r²SCAN gives ScMg4Pt15 (space group P4/mmm) a unscreened plasma energy of free electrons of 5.31 eV, a least unscreened plasma energy over polarisations of 4.48 eV, a lowest plasmon of 20.24 eV, a plasmonic quality −ε1/ε2 at 633 nm of 0.01, a sunlight absorbed by an opaque piece of 33 % and a daylight through a 10 nm film of 14 %.
r²SCAN gives Cu5AlGe (space group P4/mmm) a unscreened plasma energy of free electrons of 8.04 eV, a least unscreened plasma energy over polarisations of 7.60 eV, a lowest plasmon of 15.50 eV, a plasmonic quality −ε1/ε2 at 633 nm of 1.7, a sunlight absorbed by an opaque piece of 24 % and a daylight through a 10 nm film of 40 %.
r²SCAN gives Zn7Al2 (space group P-31m) a unscreened plasma energy of free electrons of 9.55 eV, a least unscreened plasma energy over polarisations of 8.99 eV, a lowest plasmon of 13.22 eV, a plasmonic quality −ε1/ε2 at 633 nm of 3.4, a sunlight absorbed by an opaque piece of 11 % and a daylight through a 10 nm film of 19 %.
r²SCAN predicts that o-MoRuP has a unscreened plasma energy of free electrons of 2.17 eV, a least unscreened plasma energy over polarisations of 1.98 eV, a sunlight absorbed by an opaque piece of 42 %, a daylight through a 10 nm film of 13 % and a mean interband ε2 from 800 to 2500 nm of 34.
r²SCAN gives Sc2TiInN (space group P4/mmm) a unscreened plasma energy of free electrons of 2.71 eV, a least unscreened plasma energy over polarisations of 2.49 eV, a lowest plasmon of 8.67 eV, a sunlight absorbed by an opaque piece of 52 %, a daylight through a 10 nm film of 20 % and a width of hyperbolic range of 0.00 eV.
r²SCAN predicts that ZrNi2Au (space group I-4m2) has a unscreened plasma energy of free electrons of 4.19 eV, a least unscreened plasma energy over polarisations of 3.35 eV, a lowest plasmon of 12.91 eV, an interband onset of 0.61 eV, a sunlight absorbed by an opaque piece of 46 % and a daylight through a 10 nm film of 13 %.
r²SCAN gives Mg5AlSn4 (space group P4/mmm) a unscreened plasma energy of free electrons of 8.85 eV, a least unscreened plasma energy over polarisations of 6.25 eV, a lowest plasmon of 12.94 eV, a plasmonic quality −ε1/ε2 at 633 nm of 0.40, a sunlight absorbed by an opaque piece of 18 % and a daylight through a 10 nm film of 13 %.
r²SCAN gives Sc3AgO (space group I4/mcm) a unscreened plasma energy of free electrons of 1.78 eV, a least unscreened plasma energy over polarisations of 1.56 eV, a lowest plasmon of 8.56 eV, a sunlight absorbed by an opaque piece of 52 %, a daylight through a 10 nm film of 32 % and a width of hyperbolic range of 0.00 eV.
r²SCAN predicts that ZrRhPdAl (space group F-43m) has a unscreened plasma energy of free electrons of 4.32 eV, a lowest plasmon of 15.33 eV, a sunlight absorbed by an opaque piece of 47 %, a daylight through a 10 nm film of 39 % and a mean interband ε2 from 800 to 2500 nm of 32.
r²SCAN predicts that Hf3Fe2In (space group P4/mmm) has a unscreened plasma energy of free electrons of 3.82 eV, a least unscreened plasma energy over polarisations of 3.23 eV, a lowest plasmon of 14.86 eV, a sunlight absorbed by an opaque piece of 47 %, a daylight through a 10 nm film of 20 % and a width of hyperbolic range of 0.00 eV.
r2SCAN+rVV10 gives La4Bi2Te (space group I-42d) a unscreened plasma energy of free electrons of 1.69 eV, a lowest plasmon of 11.40 eV, a sunlight absorbed by an opaque piece of 54 %, a daylight through a 10 nm film of 51 %, a width of hyperbolic range of 0.00 eV and a mean interband ε2 from 800 to 2500 nm of 30.
r²SCAN gives Ca2Ag (space group C2/m) a unscreened plasma energy of free electrons of 4.06 eV, a least unscreened plasma energy over polarisations of 3.70 eV, a lowest plasmon of 4.06 eV, a width of clear window above plasmon of 0.00 eV, a plasmonic quality −ε1/ε2 at 633 nm of 1.9 and a sunlight absorbed by an opaque piece of 24 %.
r²SCAN gives CaIrZn3 (space group Cmcm) a unscreened plasma energy of free electrons of 3.86 eV, a least unscreened plasma energy over polarisations of 3.73 eV, a lowest plasmon of 12.72 eV, a plasmonic quality −ε1/ε2 at 633 nm of 0.36, a sunlight absorbed by an opaque piece of 38 % and a daylight through a 10 nm film of 33 %.
r²SCAN gives VMn4Al3 (space group P4/mmm) a unscreened plasma energy of free electrons of 4.37 eV, a least unscreened plasma energy over polarisations of 2.91 eV, a lowest plasmon of 16.94 eV, a sunlight absorbed by an opaque piece of 45 %, a daylight through a 10 nm film of 25 % and a width of hyperbolic range of 0.00 eV.
r²SCAN gives ZrZn2Ge2 (space group Cmcm) a unscreened plasma energy of free electrons of 3.71 eV, a least unscreened plasma energy over polarisations of 2.76 eV, a lowest plasmon of 16.86 eV, a sunlight absorbed by an opaque piece of 39 %, a daylight through a 10 nm film of 13 % and a width of hyperbolic range of 0.00 eV.
r²SCAN predicts that La3NiIn5 (space group P-62m) has a unscreened plasma energy of free electrons of 2.12 eV, a least unscreened plasma energy over polarisations of 1.95 eV, a lowest plasmon of 11.89 eV, a sunlight absorbed by an opaque piece of 44 %, a daylight through a 10 nm film of 21 % and a width of hyperbolic range of 0.00 eV.
r²SCAN gives Ba2Zn3Ga4Ge (space group P-4m2) a unscreened plasma energy of free electrons of 4.19 eV, a least unscreened plasma energy over polarisations of 2.35 eV, a lowest plasmon of 11.42 eV, a plasmonic quality −ε1/ε2 at 633 nm of 0.11, a sunlight absorbed by an opaque piece of 38 % and a daylight through a 10 nm film of 23 %.
r²SCAN gives HfTi2Ni (space group P4/mmm) a unscreened plasma energy of free electrons of 3.62 eV, a least unscreened plasma energy over polarisations of 3.18 eV, a lowest plasmon of 16.58 eV, a plasmonic quality −ε1/ε2 at 633 nm of 0.37, a sunlight absorbed by an opaque piece of 38 % and a daylight through a 10 nm film of 26 %.
r²SCAN gives Sr3Au4Al4 (space group I-43m) a unscreened plasma energy of free electrons of 3.18 eV, a lowest plasmon of 11.04 eV, a plasmonic quality −ε1/ε2 at 633 nm of 0.34, a sunlight absorbed by an opaque piece of 39 %, a daylight through a 10 nm film of 29 % and a mean interband ε2 from 800 to 2500 nm of 37.
r²SCAN predicts that Pd4Pt5Ge4 (space group I4/m) has a unscreened plasma energy of free electrons of 3.75 eV, a least unscreened plasma energy over polarisations of 3.50 eV, a lowest plasmon of 18.65 eV, a plasmonic quality −ε1/ε2 at 633 nm of 0.08, a sunlight absorbed by an opaque piece of 42 % and a daylight through a 10 nm film of 29 %.
r²SCAN predicts that LaNi2Ge (space group Pmma) has a unscreened plasma energy of free electrons of 3.73 eV, a least unscreened plasma energy over polarisations of 3.12 eV, a lowest plasmon of 12.96 eV, a plasmonic quality −ε1/ε2 at 633 nm of 0.10, a sunlight absorbed by an opaque piece of 41 % and a daylight through a 10 nm film of 30 %.
r²SCAN predicts that CeFeGe3 (space group I4mm) has a unscreened plasma energy of free electrons of 2.87 eV, a least unscreened plasma energy over polarisations of 2.76 eV, a lowest plasmon of 16.06 eV, a sunlight absorbed by an opaque piece of 46 %, a daylight through a 10 nm film of 19 % and a width of hyperbolic range of 0.00 eV.
r²SCAN gives PrZn (space group Pm-3m) a unscreened plasma energy of free electrons of 4.43 eV, a lowest plasmon of 12.03 eV, a plasmonic quality −ε1/ε2 at 633 nm of 0.11, a sunlight absorbed by an opaque piece of 42 %, a daylight through a 10 nm film of 22 % and a mean interband ε2 from 800 to 2500 nm of 26.
r²SCAN predicts that ZrRu6Al5 (space group Immm) has a unscreened plasma energy of free electrons of 4.40 eV, a least unscreened plasma energy over polarisations of 3.86 eV, a lowest plasmon of 22.19 eV, a sunlight absorbed by an opaque piece of 42 %, a daylight through a 10 nm film of 42 % and a width of hyperbolic range of 0.00 eV.